DFT results

Se vacancy in Dy3CuGeSe7 [P63] (site 6c at 0.09 0.57 0.75, in the growth that favours it most) was studied in r2SCAN with HSE06 band edges (remark: further charges may be stable), where its formation energy at the VBM for charge state +2 equals 0.23 eV, its formation energy at the VBM for charge state +1 equals 1.03 eV and its formation energy at the VBM for charge state 0 equals 1.31 eV.
Within r2SCAN+rVV10, tetragonal La2YInN [No. 123] is found to have an EFG tensor eigenvalue Vzz for La of -22.6 ×10²¹ V/m², an EFG asymmetry parameter η at the La site of 0.09, a La quadrupolar coupling constant CQ (absolute value) of 113 MHz, a frequency of the uppermost La NQR line of 24.1 MHz, an EFG tensor eigenvalue Vzz for Y of -18.4 ×10²¹ V/m² and an EFG asymmetry parameter η at the Y site of 0.00.
Within r2SCAN+rVV10, monoclinic Ca2SnGeTe4 [No. 8] is found to have a total magnetic moment per atom of 0.00 μ_B/atom.
Within r2SCAN meta-GGA, AgCu2PS4 [Pmn21] is found to have a (∂Eg/∂T)_V at 300 K of -0.28 meV/K, a fixed-lattice el-ph contribution to ΔEg(ZPR) of -96 meV and an electron-phonon renormalization of the band gap at 300 K (fixed lattice) of -138 meV.
monoclinic PuBr2Cl3 [No. 8] was studied in r2SCAN+rVV10, where its electron effective mass along b equals 2.7 m_0, its conduction-band effective mass normal to the (001) plane equals 9.1 m_0 and its me* along a equals 11 m_0.
cubic YPd2Sn [No. 225] was studied in r2SCAN meta-GGA, where its intraband plasma frequency Ωp equals 4.6 eV, its Fermi-surface rms of the electron group velocity equals 0.58 ×10⁶ m/s, its logarithmic average phonon frequency ω_log equals 3.7 meV, its Allen–Dynes root-mean-square phonon frequency ω2 equals 5.6 meV, its EPC constant λ × second moment of the phonon energy ⟨ω²⟩ equals 61 meV² and its energy below which phonons contribute 50% of the EPC constant λ equals 3.2 meV.
Within r2SCAN+U, rhombohedral Ba3FeRhO6 [No. 167] (300 K) is found to have a 50% thermal conductivity accumulation frequency of 57 cm⁻¹ and a 90% thermal conductivity accumulation frequency of 198 cm⁻¹.
Within r2SCAN meta-GGA, tetragonal CaCo2P2 [No. 139] (remark: metallic, and in good metals electrons carry most of the heat) is found to have an electronic contribution to the thermal conductivity (WF law, PBEsol, 300 K) of 37 W m-1 K-1, a bulk modulus divided by modulus of rigidity of 1.15, a longitudinal wave velocity of 6.44 km/s, a vt of 4.09 km/s, an average sound velocity of 4.50 km/s, a Debye temperature of 555 K and a minimum lattice thermal conductivity of 1.4 W m-1 K-1.
Within r2SCAN+rVV10, rhombohedral Sn8Te4Se3S [No. 166] is found to have a shear modulus of 32.0 GPa, a tensile modulus of 79.5 GPa, a Poisson's ratio ν of 0.24, a density of 6.24 g/cm³, a bulk modulus of 51.7 GPa and an A^U of 2.1.
hexagonal Hf6FeSi2 [No. 189] was studied in r2SCAN with spin–orbit coupling, where its magnetization due to electron spin equals 0.16 T.
Within HSE06 with spin-orbit coupling where it matters, at 300 K, monoclinic GeSeS [No. 14] (carriers: holes) is found to have a HSE06 density-of-states hole mass mdh of 1.86 m_0.
Within r2SCAN meta-GGA, tetragonal TiNb3O4 [No. 139] is found to have an atomic volume of 12.2 Å³/atom.
Within r2SCAN meta-GGA, orthorhombic RhZnGa [No. 47] is found to have an EFG tensor eigenvalue Vzz for Ga of 17.4 ×10²¹ V/m², an EFG asymmetry parameter η at the Ga site of 0.67, a Ga quadrupolar coupling constant CQ (absolute value) of 71.8 MHz and a frequency of the uppermost Ga NQR line of 38.5 MHz.
Ge_Fe in monoclinic Cs4Fe2O5 [No. 15] (1 out of 8) was studied in r2SCAN+rVV10 (remark: not the ground state), where its total spin magnetic moment of the cell equals 34 μ_B and its largest single-site spin moment (m_max) equals 3.729 μ_B.
hexagonal Pt4Sn5 [No. 194] was studied in r2SCAN meta-GGA, where its Drude plasma energy ħΩ_p equals 6.07 eV, its rms Fermi velocity ⟨v_F²⟩^(1/2) equals 9.89 ×10⁵ m/s, its ρλ equals 13.4 ×10⁻¹⁶ Ω m², its smallest principal plasma frequency equals 4.17 eV, its maximum Drude plasma frequency equals 6.82 eV and its electrical resistivity times electron mean free path (ρ·λ) for transport along the best axis equals 10.5 ×10⁻¹⁶ Ω m².
Within r2SCAN meta-GGA, tetragonal MgZr2Ni2 [No. 127] is found to have a width of the energy range where the principal components of Re ε differ in sign of 0.00 eV and an average interband ε₂ between 800 and 2500 nm of 44.
rhombohedral KPb2InBr6 [No. 146] was studied in r2SCAN+rVV10 shifted to the HSE06 gap, where its RI (long-wavelength limit) equals 2.10, its high-frequency relative permittivity equals 4.39, its RI at 589 nm equals 2.22, its long-wavelength birefringence equals 0.047, its birefringence at a wavelength of 589 nm equals 0.055 and its Abbe value equals 11.
Within HSE06 hybrid DFT, tetragonal Ba3Hf2O7 [No. 139] is found to have a minimum optical phonon frequency ω_min at the Γ point (imaginary modes negative) of 63.99 cm⁻¹.
Within r2SCAN+rVV10, rhombohedral K2SrGeCl6 [No. 146] is found to have an average QTAIM charge of K of 0.87 e, an average QTAIM charge of Sr of 1.61 e, an average QTAIM charge of Ge of 1.22 e and an average QTAIM charge of Cl of -0.76 e.
Within HSE06 hybrid DFT, trigonal Pt2Al3 [No. 164] is found to have a density of states N(E) averaged over approximately EF ± 0.2 eV of 0.151 states/eV per atom.
orthorhombic Mn2Fe3GeSi2 [No. 63] was studied in r2SCAN meta-GGA, where its maximum atomic magnetic moment μ_max equals 3.34 μ_B, its saturation magnetization equals 1.44 T, its absolute DOS spin polarization at EF equals 19 % and its energy of the lowest non-ferromagnetic order relative to the ferromagnetic state equals 18 meV per magnetic atom.
orthorhombic MnPt3Cu [No. 63] was studied in r2SCAN meta-GGA, where its elastic stiffness C11 equals 288 GPa, its elastic stiffness C12 equals 163 GPa, its elastic stiffness C13 equals 188 GPa, its elastic stiffness C22 equals 264 GPa, its elastic stiffness C23 equals 169 GPa and its elastic stiffness C33 equals 284 GPa.
Within r2SCAN+rVV10, monoclinic Rb2Ag2BaCl6 [No. 12] is found to have an energy separation between the two highest valence bands of 0.10 eV.
BaPb5HfO8 [Immm] was studied in r2SCAN meta-GGA (remark: doubtful: the cell and its end members may not have kept one structure), where its energy of mixing ΔE_mix (reference states: Ba6HfO8 and Pb6HfO8, both in space group Fm-3m) equals -6.341 meV atom⁻¹.